1. Zn2SnSiAs4 (No. 82), antisite tin on the zinc sublattice, Wyckoff position 2a (0, 0, 0): DD-RSH-CAM double donor level (+/2+) above Ev 1.28 eV, double donor level (+/2+) below Ec 0.22 eV, donor level (0/+) above Ev 1.33 eV, donor level (0/+) below Ec 0.17 eV
2. Li2PtP (R3m): r²SCAN total DOS at the Fermi energy calculated with SOC 0.30 per eV per atom, SOC-corrected cohesive energy 3.72 eV atom⁻¹
3. CdHg2Zn2Te5 (Cm): HSE06 calculated largest spacing between adjacent energy levels near the Fermi level 0.986 eV, calculated gap between the highest occupied and lowest unoccupied levels 0.986 eV
4. barium magnesium sulfide BaMg2S3 (No. 12): G0W0 from r²SCAN calculated G0W0 band gap 3.62 eV